1. SrInF5 (C2/c, no. 15), hole-type charge carriers: r²SCAN with spin–orbit coupling (remark: The holes are so heavy that they may hop rather than move in bands, which the calculation assumes) maximum S²σ/τ at 300 K 8.8 ×10¹⁰ W/(m K² s), maximum S²σ/τ at 600 K 9.6 ×10¹⁰ W/(m K² s), maximum S²σ/τ at 900 K 8.8 ×10¹⁰ W/(m K² s)
2. Ni5Zn2Ge (I4/mmm, no. 139): r²SCAN germanium 4p occupation number per atom 3.2, normalized first moment of the occupied Ge 4p projected density of states about E_F -4.88 eV
3. Sc4NiCu2Al (R-3m, no. 166): r²SCAN average imaginary part of the interband relative permittivity (800–2500 nm) 25
4. NbSe (P4/nmm): PBEsol N(E) within ~0.2 eV of E_F 0.849 states/eV per atom
5. In4Ti3Br12 (Cm, no. 8): r²SCAN+U+rVV10 shifted to the HSE06 gap refractive index at 589 nm approximately along c* 1.80, refractive index for 589 nm light polarised parallel to the b-axis 2.27, 589 nm refractive index along an indicatrix axis inclined at 3° to a 2.28
6. TiPd4Zn2Sn (P4/mmm): r²SCAN density of states at the Fermi level with spin-orbit coupling 0.61 per eV per atom
7. Ca2AuGa2 (C2/m, no. 12): r²SCAN G-modulus 24.3 GPa, modulus of elasticity in tension 63.7 GPa, Poisson's coefficient ν 0.31, crystallographic density D_x 5.95 g cm⁻³, K 55.5 GPa, universal anisotropy 0.48
8. C26H28CoF2N4O10 (P-1, no. 2): r²SCAN+rVV10 electric field gradient V_zz at Co -13.2 ×10²¹ V/m², asymmetry parameter η of the Co EFG tensor 0.40, size of the Co NMR quadrupolar coupling C_Q 134 MHz, Co NQR frequency ν_NQR (highest line) 28.3 MHz, electric field gradient V_zz at F 27.4 ×10²¹ V/m², asymmetry parameter η of the F EFG tensor 0.20